Computed values

Crystal	Space group	System	Method	Remark	Result
scheelite YLiF₄	-	mobile electrons	r2SCAN+SOC	The electrons are so heavy that they may hop rather than move in bands, which the calculation assumes	thermoelectric power at 600 K and a carrier density of 1e+18 cm⁻³ -880 uV/K; thermoelectric power at 600 K and a carrier density of 1e+19 cm⁻³ -682 uV/K; thermoelectric power at 600 K and a carrier density of 1e+20 cm⁻³ -484 uV/K; thermoelectric power at 600 K and a carrier density of 1e+21 cm⁻³ -285 uV/K
Ag₂SrTe₂	P3̄m1, no. 164	holes	HSE06+SOC	-	thermoelectric power at 600 K and a carrier density of 1e+18 cm⁻³ 524 uV/K; thermoelectric power at 600 K and a carrier density of 1e+19 cm⁻³ 333 uV/K; thermoelectric power at 600 K and a carrier density of 1e+20 cm⁻³ 170 uV/K; thermoelectric power at 600 K and a carrier density of 1e+21 cm⁻³ 54 uV/K
In₂TeSe₂	C2/m, no. 12	holes	HSE06+SOC	-	thermoelectric power at 600 K and a carrier density of 1e+18 cm⁻³ 584 uV/K; thermoelectric power at 600 K and a carrier density of 1e+19 cm⁻³ 386 uV/K; thermoelectric power at 600 K and a carrier density of 1e+20 cm⁻³ 186 uV/K; thermoelectric power at 600 K and a carrier density of 1e+21 cm⁻³ 19 uV/K
RhYSr₃O₆	R3̄c, no. 167	holes	HSE06+SOC	The holes are so heavy that they may hop rather than move in bands, which the calculation assumes	thermoelectric power at 600 K and a carrier density of 1e+18 cm⁻³ 802 uV/K; thermoelectric power at 600 K and a carrier density of 1e+19 cm⁻³ 603 uV/K; thermoelectric power at 600 K and a carrier density of 1e+20 cm⁻³ 405 uV/K; thermoelectric power at 600 K and a carrier density of 1e+21 cm⁻³ 207 uV/K
AlAgO₂	Pna2₁, no. 33	mobile electrons	r2SCAN+SOC	-	thermoelectric power at 600 K and a carrier density of 1e+18 cm⁻³ -463 uV/K; thermoelectric power at 600 K and a carrier density of 1e+19 cm⁻³ -269 uV/K; thermoelectric power at 600 K and a carrier density of 1e+20 cm⁻³ -104 uV/K
Bi2CuScS5	Cmc21	holes	r2SCAN+SOC	The undoped crystal's own electrons and holes change the coefficient by 10 μV/K or more up to 10¹⁸ per cm³ at 600 K and up to 10¹⁹ at 900 K, and the second set's often at heavier doping and lower temperature too. Those values, of which some even have their sign reversed, hang on the gap, and on giving electrons and holes the same relaxation time. r2SCAN usually makes a gap too narrow	thermoelectric power at 600 K and a carrier density of 1e+18 cm⁻³ 619 uV/K; thermoelectric power at 600 K and a carrier density of 1e+19 cm⁻³ 444 uV/K; thermoelectric power at 600 K and a carrier density of 1e+20 cm⁻³ 249 uV/K; thermoelectric power at 600 K and a carrier density of 1e+21 cm⁻³ 97 uV/K
alpha-AlTi₃C₂	-	holes	r2SCAN+SOC	The undoped crystal's own electrons and holes change the coefficient by 10 μV/K or more up to 10²¹ per cm³ at 300 K, up to 10²¹ at 600 K and up to 10²¹ at 900 K, and the second set's often at heavier doping and lower temperature too. Those values hang on the overlap, and on giving electrons and holes the same relaxation time. r2SCAN can close a real gap. HSE06 gives these bands no gap	thermoelectric power at 600 K and a carrier density of 1e+18 cm⁻³ 18 uV/K; thermoelectric power at 600 K and a carrier density of 1e+19 cm⁻³ 18 uV/K; thermoelectric power at 600 K and a carrier density of 1e+20 cm⁻³ 18 uV/K; thermoelectric power at 600 K and a carrier density of 1e+21 cm⁻³ 20 uV/K
YInWO6	P42nm	electrons	r2SCAN+SOC	-	thermoelectric power at 600 K and a carrier density of 1e+18 cm⁻³ -733 uV/K; thermoelectric power at 600 K and a carrier density of 1e+19 cm⁻³ -535 uV/K; thermoelectric power at 600 K and a carrier density of 1e+20 cm⁻³ -337 uV/K; thermoelectric power at 600 K and a carrier density of 1e+21 cm⁻³ -142 uV/K
Sc₂YN₃	P3̄m1, no. 164	mobile electrons	HSE06+SOC	-	thermoelectric power at 600 K and a carrier density of 1e+18 cm⁻³ -540 uV/K; thermoelectric power at 600 K and a carrier density of 1e+19 cm⁻³ -343 uV/K; thermoelectric power at 600 K and a carrier density of 1e+20 cm⁻³ -160 uV/K; thermoelectric power at 600 K and a carrier density of 1e+21 cm⁻³ -46 uV/K
V₂O₅	Fdd2, no. 43	mobile electrons	r2SCAN+SOC	-	thermoelectric power at 600 K and a carrier density of 1e+18 cm⁻³ -762 uV/K; thermoelectric power at 600 K and a carrier density of 1e+19 cm⁻³ -563 uV/K; thermoelectric power at 600 K and a carrier density of 1e+20 cm⁻³ -365 uV/K; thermoelectric power at 600 K and a carrier density of 1e+21 cm⁻³ -170 uV/K
W3MoTe2Se6	P-6m2	holes	HSE06+SOC	-	thermoelectric power at 600 K and a carrier density of 1e+18 cm⁻³ 624 uV/K; thermoelectric power at 600 K and a carrier density of 1e+19 cm⁻³ 426 uV/K; thermoelectric power at 600 K and a carrier density of 1e+20 cm⁻³ 229 uV/K; thermoelectric power at 600 K and a carrier density of 1e+21 cm⁻³ 63 uV/K
Mg3SeS2	Immm	holes	HSE06+SOC	-	thermoelectric power at 600 K and a carrier density of 1e+18 cm⁻³ 655 uV/K; thermoelectric power at 600 K and a carrier density of 1e+19 cm⁻³ 456 uV/K; thermoelectric power at 600 K and a carrier density of 1e+20 cm⁻³ 261 uV/K; thermoelectric power at 600 K and a carrier density of 1e+21 cm⁻³ 98 uV/K
alpha-Bi2O3	P21/c	holes	HSE06+SOC	-	thermoelectric power at 600 K and a carrier density of 1e+18 cm⁻³ 683 uV/K; thermoelectric power at 600 K and a carrier density of 1e+19 cm⁻³ 485 uV/K; thermoelectric power at 600 K and a carrier density of 1e+20 cm⁻³ 291 uV/K; thermoelectric power at 600 K and a carrier density of 1e+21 cm⁻³ 128 uV/K
La₃ONS₂	C2/m, no. 12	holes	HSE06+SOC	-	thermoelectric power at 600 K and a carrier density of 1e+18 cm⁻³ 783 uV/K; thermoelectric power at 600 K and a carrier density of 1e+19 cm⁻³ 584 uV/K; thermoelectric power at 600 K and a carrier density of 1e+20 cm⁻³ 386 uV/K; thermoelectric power at 600 K and a carrier density of 1e+21 cm⁻³ 188 uV/K
CaSr₂Se₃	P3̄m1, no. 164	mobile electrons	r2SCAN+SOC	-	thermoelectric power at 600 K and a carrier density of 1e+18 cm⁻³ -582 uV/K; thermoelectric power at 600 K and a carrier density of 1e+19 cm⁻³ -385 uV/K; thermoelectric power at 600 K and a carrier density of 1e+20 cm⁻³ -196 uV/K; thermoelectric power at 600 K and a carrier density of 1e+21 cm⁻³ -61 uV/K
AuP	Imma	electrons	HSE06+SOC	-	thermoelectric power at 600 K and a carrier density of 1e+18 cm⁻³ -464 uV/K; thermoelectric power at 600 K and a carrier density of 1e+19 cm⁻³ -271 uV/K; thermoelectric power at 600 K and a carrier density of 1e+20 cm⁻³ -115 uV/K
PtK₂H₄	P4₂/mnm, no. 136	holes	HSE06+SOC	The holes are so heavy that they may hop rather than move in bands, which the calculation assumes	thermoelectric power at 600 K and a carrier density of 1e+18 cm⁻³ 852 uV/K; thermoelectric power at 600 K and a carrier density of 1e+19 cm⁻³ 654 uV/K; thermoelectric power at 600 K and a carrier density of 1e+20 cm⁻³ 455 uV/K; thermoelectric power at 600 K and a carrier density of 1e+21 cm⁻³ 254 uV/K
Ni₂MgH₃	Cmce, no. 64	holes	r2SCAN+SOC	The undoped crystal's own electrons and holes change the coefficient by 10 μV/K or more up to 10²⁰ per cm³ at 300 K, up to 10²¹ at 600 K and up to 10²¹ at 900 K, and the second set's often at heavier doping and lower temperature too. Those values hang on the overlap, and on giving electrons and holes the same relaxation time. r2SCAN can close a real gap	thermoelectric power at 600 K and a carrier density of 1e+18 cm⁻³ 2 uV/K; thermoelectric power at 600 K and a carrier density of 1e+19 cm⁻³ 2 uV/K; thermoelectric power at 600 K and a carrier density of 1e+20 cm⁻³ 1 uV/K; thermoelectric power at 600 K and a carrier density of 1e+21 cm⁻³ 0 uV/K
AuLaBaSe₂S	Cmcm, no. 63	holes	HSE06+SOC	-	thermoelectric power at 600 K and a carrier density of 1e+18 cm⁻³ 570 uV/K; thermoelectric power at 600 K and a carrier density of 1e+19 cm⁻³ 375 uV/K; thermoelectric power at 600 K and a carrier density of 1e+20 cm⁻³ 205 uV/K; thermoelectric power at 600 K and a carrier density of 1e+21 cm⁻³ 103 uV/K
Li₃BS₃	Pnma, no. 62	mobile electrons	HSE06+SOC	-	thermoelectric power at 600 K and a carrier density of 1e+18 cm⁻³ -704 uV/K; thermoelectric power at 600 K and a carrier density of 1e+19 cm⁻³ -506 uV/K; thermoelectric power at 600 K and a carrier density of 1e+20 cm⁻³ -310 uV/K; thermoelectric power at 600 K and a carrier density of 1e+21 cm⁻³ -128 uV/K
NbLu₃O₇	P1̄, no. 2	mobile electrons	HSE06+SOC	-	thermoelectric power at 600 K and a carrier density of 1e+18 cm⁻³ -716 uV/K; thermoelectric power at 600 K and a carrier density of 1e+19 cm⁻³ -518 uV/K; thermoelectric power at 600 K and a carrier density of 1e+20 cm⁻³ -321 uV/K; thermoelectric power at 600 K and a carrier density of 1e+21 cm⁻³ -136 uV/K
Sm₂O₂Se	P3̄m1, no. 164	mobile electrons	r2SCAN+SOC	-	thermoelectric power at 600 K and a carrier density of 1e+18 cm⁻³ -581 uV/K; thermoelectric power at 600 K and a carrier density of 1e+19 cm⁻³ -384 uV/K; thermoelectric power at 600 K and a carrier density of 1e+20 cm⁻³ -196 uV/K; thermoelectric power at 600 K and a carrier density of 1e+21 cm⁻³ -63 uV/K
Rb₂GeS₃	C2/m, no. 12	mobile electrons	r2SCAN+SOC	-	thermoelectric power at 600 K and a carrier density of 1e+18 cm⁻³ -622 uV/K; thermoelectric power at 600 K and a carrier density of 1e+19 cm⁻³ -424 uV/K; thermoelectric power at 600 K and a carrier density of 1e+20 cm⁻³ -233 uV/K; thermoelectric power at 600 K and a carrier density of 1e+21 cm⁻³ -73 uV/K
BaLiSb	P6₃/mmc, no. 194	mobile electrons	r2SCAN+SOC	The undoped crystal's own electrons and holes change the coefficient by 10 μV/K or more up to 10¹⁸ per cm³ at 900 K, and the second set's often at heavier doping and lower temperature too. Those values hang on the gap, and on giving electrons and holes the same relaxation time. r2SCAN usually makes a gap too narrow. HSE06 gives these bands a gap of 1.04 eV	thermoelectric power at 600 K and a carrier density of 1e+18 cm⁻³ -606 uV/K; thermoelectric power at 600 K and a carrier density of 1e+19 cm⁻³ -409 uV/K; thermoelectric power at 600 K and a carrier density of 1e+20 cm⁻³ -220 uV/K; thermoelectric power at 600 K and a carrier density of 1e+21 cm⁻³ -84 uV/K